First-principles data

With r2SCAN+rVV10 with HSE06 band edges, we obtain for a Tb substitutional on Cu in stannite Cu<sub>2</sub>ZnSiTe<sub>4</sub> (remark: further charges may be stable) a unpaired electrons outside 4f shells (charge +2) of 0.00, a unpaired electrons outside 4f shells (charge +1) of 1 and a unpaired electrons outside 4f shells (charge 0) of 0.00.

With r2SCAN+rVV10 with HSE06 band edges, we obtain for a missing Tm atom in Na<sub>3</sub>Tm<sub>2</sub>InSe<sub>6</sub> (#12) (remark: further charges may be stable) a unpaired electrons outside 4f shells (charge +3) of 0.00, a unpaired electrons outside 4f shells (charge +2) of 1, a unpaired electrons outside 4f shells (charge +1) of 0.00, a unpaired electrons outside 4f shells (charge -2) of 1 and a unpaired electrons outside 4f shells (charge -3) of 0.00.